1. intermetallic Sr2Ag3Al4Sn in P-4m2, No. 115: r2SCAN Ag 4d orbital occupancy per atom 9.8, centre of gravity of the occupied Ag 4d states with respect to the Fermi energy -5.48 eV, Al 3p orbital occupancy per atom 2.5, centre of gravity of the occupied Al 3p states with respect to the Fermi energy -2.53 eV, Sn 5s orbital occupancy per atom 1.3, centre of gravity of the occupied Sn 5s states with respect to the Fermi energy -7.93 eV
2. magnesium germanium nitride in P3m1, No. 156: PBEsol ΔHf -0.49 eV per atom
3. calcium manganese chromium selenide (CaMnCr4Se8) in F-43m, No. 216: PBEsol ΔHf -0.59 eV per atom
4. intermetallic Y3Co2Ag in P4/mmm, No. 123: r2SCAN PDOS(EF) of yttrium 4d orbitals per eV per atom of Y 0.51, PDOS(EF) of cobalt 3d orbitals per eV per atom of Co 0.20, PDOS(EF) of silver 4d orbitals per eV per atom of Ag 0.047
5. intermetallic Sr2ZnSn3 in Cm, No. 8: r2SCAN total DOS at the Fermi energy calculated with SOC 0.27 per eV per atom
6. nickel indium tin oxide (Ni2InSnO6) in R3, No. 146: HSE06 computed energy gap 0.00 eV
7. TiTaVO6 in P42nm: HSE06 size of the largest magnetic moment inside any vanadium atomic sphere 1.54 μ_B
8. hafnium zirconium tin sulfide (HfZrSnS6) in Cm, No. 8, under biaxial strain of +2% in the (001) plane, other dimensions fixed: rVV10 E_strained − E_unstrained 8.431 meV per atom, average in-plane stress (tensile positive) 2.768 GPa
9. intermetallic BaMgAu2In in I-4m2, No. 119: r2SCAN Ba 5p orbital occupancy per atom 6.0, centre of gravity of the occupied Ba 5p states with respect to the Fermi energy -13.83 eV, Au 5d orbital occupancy per atom 9.7, centre of gravity of the occupied Au 5d states with respect to the Fermi energy -4.80 eV, In 5s orbital occupancy per atom 1.6, centre of gravity of the occupied In 5s states with respect to the Fermi energy -5.48 eV
10. P21/c MoO2(10-1)/P63mc MoN(11-20) interface: r2SCAN+rVV10 W_sep 2.47 J/m2, shortest film–substrate distance 1.88 Å, contact potential difference V_CPD 0.67 eV
11. intermetallic Y4Mg3Pt2 in P2/m, No. 10: r2SCAN Im ε_inter at ħω = 0.5 eV 89, Im ε_inter at ħω = 0.75 eV 57, Im ε_inter at ħω = 1 eV 31, Im ε_inter at ħω = 1.25 eV 19, Im ε_inter at ħω = 1.5 eV 15, Im ε_inter at ħω = 2 eV 14
12. Cd4SSe2Te in R3m, No. 160: Stillinger-Weber (force field) (remark: without LO-TO splitting) highest-frequency Γ mode without LO–TO splitting 352 cm⁻¹
13. YGeSbO5 in Pbca: r2SCAN ΔE(VB1–VB2) 0.00 eV
14. intermetallic Hf4Fe2In5 in P2/m, No. 10: r2SCAN average Bader volume per Hf atom 16.0 Å3, average Bader volume per Fe atom 16.7 Å3, average Bader volume per In atom 24.8 Å3
15. Ru2CrSn in Fm-3m, (110) surface, ending in Ru2CrSn over Ru2CrSn: r2SCAN mean in-plane tensile surface stress 2.8 N/m
16. C5H8BrIN2OTe in P-1, No. 2: r2SCAN+D3(BJ) incompressibility 13 GPa